DFT results

Compound & Space group & Case & Method & Remark & Result & experiment \\
\hline
ordered Ta₀.₅Nb₀.₅B₂ & Pmma & 2/2 superlattice & PBEsol+DMFT & - & Sommerfeld coefficient γ 2.460 mJ/(mol K²) & - \\
Cu₅AlO₄ & P3̄m1 & - & PET-MAD, harmonic, on a structure that the potential relaxed and DFT didn't & - & edge ratio ν_high/ν_low of the lowest-lying vibrational band gap predicted by an ML potential (1 for a gapless spectrum) 1.11; vibrational zero-point energy calculated with a machine learning force field 59.5 meV atom⁻¹; vibrational entropy at 298 K from a machine-learning potential 250 J/(mol K) & - \\
Nb₃W₅ & Im3̄m & - & r2SCAN meta-GGA & - & lowest optical phonon frequency at Γ (imaginary shown as negative) 141.2 cm-1; linear CTE α_avg (300 K) 5.005 ppm/K; average Grüneisen parameter at 300 K 1.662; heat capacity at constant pressure (300 K) 191.28 J/(mol K); standard entropy at 298.15 K 251.28 J/(mol K) & - \\
YRh₅ & P6/mmm & - & r2SCAN meta-GGA & - & E_above_hull 79 meV atom⁻¹; cohesion energy 5.54 eV atom⁻¹; total density of states (TDOS) at E_F 1.16 per eV per atom; band-structure Sommerfeld coefficient γ_band 16.44 mJ/(mol K²); ρ 10.04 g/cc & - \\
NdRu₂B₂ & Fddd & - & r2SCAN, harmonic & - & upper-to-lower edge frequency ratio of the lowest phonon band gap (r2SCAN, 1 if no gap) 1.16; zero-point energy E_ZP from r2SCAN phonons 55.9 meV atom⁻¹; vibrational contribution to the entropy at 298 K using the r²SCAN functional 125.0 J/(mol K) & - \\
SrAu2Zn & R-3m & - & r2SCAN meta-GGA & - & E_above_hull 35 meV atom⁻¹; cohesion energy 3.14 eV atom⁻¹; total density of states (TDOS) at E_F 0.36 per eV per atom; band-structure Sommerfeld coefficient γ_band 3.40 mJ/(mol K²); ρ 9.70 g/cc; E_form (SOC) -0.615 eV atom⁻¹ & - \\
LuOF & P21/c & element: F & r2SCAN+rVV10, harmonic, at constant volume & - & harmonic heat capacity C_V at 298 K (r2SCAN) 61.5 J/(mol K) & - \\
Ca₄Cu₃Ga & Pmm2 & - & r2SCAN meta-GGA & - & E_above_hull 28 meV atom⁻¹; cohesion energy 3.05 eV atom⁻¹; total density of states (TDOS) at E_F 0.60 per eV per atom; band-structure Sommerfeld coefficient γ_band 11.28 mJ/(mol K²); ρ 3.58 g/cc & - \\
Nb2Mn4Zn3C3 & C2/c & - & r2SCAN meta-GGA & - & E_above_hull 50 meV atom⁻¹; cohesion energy 4.66 eV atom⁻¹; total density of states (TDOS) at E_F 0.33 per eV per atom; band-structure Sommerfeld coefficient γ_band 9.4 mJ/(mol K²); ρ 7.33 g/cc & - \\
Fe₈GaC₄ & I4/m & - & PBEsol+DMFT & - & Sommerfeld coefficient γ 142.6 mJ/(mol K²) & - \\
CaAcZnGa & F-43m & - & r2SCAN meta-GGA & - & E_above_hull 14 meV atom⁻¹; cohesion energy 2.90 eV atom⁻¹; total density of states (TDOS) at E_F 0.36 per eV per atom; band-structure Sommerfeld coefficient γ_band 3.40 mJ/(mol K²); ρ 6.05 g/cc; E_form (SOC) -0.425 eV atom⁻¹ & - \\
Sr₈Ga₂Al & C2/m & - & r2SCAN meta-GGA & - & E_above_hull 22 meV atom⁻¹; cohesion energy 2.36 eV atom⁻¹; total density of states (TDOS) at E_F 0.32 per eV per atom; band-structure Sommerfeld coefficient γ_band 8.2 mJ/(mol K²); ρ 3.37 g/cc & - \\
La₄Au₂N & Cmce & - & r2SCAN meta-GGA & - & E_above_hull 40 meV atom⁻¹; cohesion energy 4.86 eV atom⁻¹; total density of states (TDOS) at E_F 0.69 per eV per atom; band-structure Sommerfeld coefficient γ_band 11.34 mJ/(mol K²); ρ 8.27 g/cc; E_form (SOC) -0.973 eV atom⁻¹ & - \\
Hf2PtAl3 & P63/mmc & - & r2SCAN meta-GGA & - & E_above_hull 8 meV atom⁻¹; cohesion energy 5.69 eV atom⁻¹; total density of states (TDOS) at E_F 0.56 per eV per atom; band-structure Sommerfeld coefficient γ_band 7.92 mJ/(mol K²); ρ 10.45 g/cc; E_form (SOC) -0.824 eV atom⁻¹ & - \\
CsPdH₃ & P6₃/mmc & - & r2SCAN meta-GGA & - & E_above_hull 34 meV atom⁻¹; cohesion energy 2.60 eV atom⁻¹; total density of states (TDOS) at E_F 0.07 per eV per atom; band-structure Sommerfeld coefficient γ_band 0.85 mJ/(mol K²); ρ 4.43 g/cc & - \\
Ca₂Bi & I4/mmm & - & r2SCAN+rVV10 & - & specific heat c at T = 300 K 0.257 J g⁻¹ K⁻¹; electronic heat capacity 0.3 J/(mol K) & - \\
LaPtZn₂Si & Imm2 & - & r2SCAN meta-GGA & - & E_above_hull 73 meV atom⁻¹; cohesion energy 4.19 eV atom⁻¹; total density of states (TDOS) at E_F 0.47 per eV per atom; band-structure Sommerfeld coefficient γ_band 5.55 mJ/(mol K²); ρ 8.72 g/cc; E_form (SOC) -0.733 eV atom⁻¹ & - \\
Sr₃Ge₂Sb₄ & P2₁/c & - & r2SCAN, harmonic & - & upper-to-lower edge frequency ratio of the lowest phonon band gap (r2SCAN, 1 if no gap) 1.26; zero-point energy E_ZP from r2SCAN phonons 21.4 meV atom⁻¹; vibrational contribution to the entropy at 298 K using the r²SCAN functional 387.0 J/(mol K) & - \\
CaBe2N2 & I4/mcm & - & r2SCAN meta-GGA & - & lowest optical phonon frequency at Γ (imaginary shown as negative) 149.2 cm-1; linear CTE α_avg (300 K) 10.01 ppm/K; basal-plane linear expansion coefficient α_⊥ at 300 K 2.081 ppm/K; CTE ∥ c at 300 K 25.86 ppm/K; average Grüneisen parameter at 300 K 1.240; heat capacity at constant pressure (300 K) 77.10 J/(mol K) & - \\
SmRh₃B & Pm3̄m & - & PBEsol+DMFT & - & Sommerfeld coefficient γ 10.970 mJ/(mol K²) & - \\
MgMn₃Rh₄ & Pmmm & - & r2SCAN meta-GGA & - & E_above_hull 0.0 meV atom⁻¹; cohesion energy 4.59 eV atom⁻¹; total density of states (TDOS) at E_F 0.73 per eV per atom; band-structure Sommerfeld coefficient γ_band 13.84 mJ/(mol K²); ρ 8.87 g/cc & - \\
GeTe₃ glass & - & - & r2SCAN+rVV10 & a learned potential made the glass & phonon entropy at 300 K 5.80 k_B per atom; zero-point vibrational energy 19.4 meV atom⁻¹ & - \\
yttrium tetraboride (YB₄) & P4/mbm & - & r2SCAN meta-GGA & - & λ 0.23; Σλ_ν/λ for the three lowest phonon branches (ν = 1–3) 10 %; superconducting critical temperature T_c 0.00 K; anisotropic superconducting transition temperature 0.00 K; renormalized Sommerfeld coefficient γ_0(1 + λ_ep) 1.4 mJ/(K² mol of formula units); spin-summed Fermi-level DOS 0.10 per eV per atom & Sommerfeld coefficient 1.45 mJ/(mol K²) (tetragonal, single crystal, specific heat) \\
LaPdPtGe₂ & P4/nmm & - & r2SCAN meta-GGA & - & E_above_hull 0.0 meV atom⁻¹; cohesion energy 5.29 eV atom⁻¹; total density of states (TDOS) at E_F 0.50 per eV per atom; band-structure Sommerfeld coefficient γ_band 5.85 mJ/(mol K²); ρ 9.99 g/cc; E_form (SOC) -0.986 eV atom⁻¹ & - \\
FePt2 & Cmcm & - & r2SCAN meta-GGA & - & E_above_hull 36 meV atom⁻¹; cohesion energy 5.62 eV atom⁻¹; total density of states (TDOS) at E_F 0.53 per eV per atom; band-structure Sommerfeld coefficient γ_band 3.72 mJ/(mol K²); ρ 17.01 g/cc; E_form (SOC) -0.258 eV atom⁻¹ & - \\
tantalum pentoxide (Ta₂O₅) & C2/m & - & GGA-PBEsol & - & lowest optical phonon frequency at Γ (imaginary shown as negative) 95.15 cm-1; linear CTE α_avg (300 K) -5.811 ppm/K; average Grüneisen parameter at 300 K -0.201; heat capacity at constant pressure (300 K) 131.53 J/(mol K); standard entropy at 298.15 K 161.14 J/(mol K) & Ta2O5 (phase not stated): heat capacity 133.2 J/(mol K); Ta2O5 (β (orthorhombic)): linear thermal expansion coefficient 3.6 10⁻⁶/K (296 K); Ta2O5 (β): standard entropy 143.1 J/(mol K) (298 K) \\
V2OF5 & P1 & - & r2SCAN+U & - & isochoric heat capacity C_V at T = 50 K 21.6 J/(mol K); isochoric heat capacity C_V at T = 100 K 67.2 J/(mol K); isochoric heat capacity C_V at T = 200 K 130.4 J/(mol K); isochoric heat capacity C_V at T = 298 K 160.0 J/(mol K); isochoric heat capacity C_V at T = 600 K 187.2 J/(mol K); isochoric heat capacity C_V at T = 1000 K 195.2 J/(mol K) & - \\
InGa₄Sn & P6/mmm & - & r2SCAN meta-GGA & - & E_above_hull 136 meV atom⁻¹; cohesion energy 2.70 eV atom⁻¹; total density of states (TDOS) at E_F 0.40 per eV per atom; band-structure Sommerfeld coefficient γ_band 5.70 mJ/(mol K²); ρ 6.33 g/cc; E_form (SOC) 0.138 eV atom⁻¹ & - \\
ScMg2 & Cmcm & - & r2SCAN meta-GGA & - & E_above_hull 15 meV atom⁻¹; cohesion energy 2.50 eV atom⁻¹; total density of states (TDOS) at E_F 0.82 per eV per atom; band-structure Sommerfeld coefficient γ_band 5.82 mJ/(mol K²); ρ 2.23 g/cc & - \\
Mn4NiPd5 & C2/m & - & r2SCAN meta-GGA & - & E_above_hull 51 meV atom⁻¹; cohesion energy 4.23 eV atom⁻¹; total density of states (TDOS) at E_F 0.37 per eV per atom; band-structure Sommerfeld coefficient γ_band 8.8 mJ/(mol K²); ρ 9.41 g/cc & - \\
NaZr₃Te₆ & P3̄m1 & - & r2SCAN+rVV10 & - & E_above_hull 2 meV atom⁻¹; cohesion energy 4.50 eV atom⁻¹; total density of states (TDOS) at E_F 0.35 per eV per atom; band-structure Sommerfeld coefficient γ_band 8.2 mJ/(mol K²); ρ 5.96 g/cc; E_form (SOC) -1.079 eV atom⁻¹ & - \\
Rb3Cu2AuCl8 & P-3m1 & - & r2SCAN+rVV10 & - & E_above_hull 90 meV atom⁻¹; cohesion energy 3.13 eV atom⁻¹; total density of states (TDOS) at E_F 0.31 per eV per atom; band-structure Sommerfeld coefficient γ_band 10.1 mJ/(mol K²); ρ 3.82 g/cc; E_form (SOC) -1.335 eV atom⁻¹ & - \\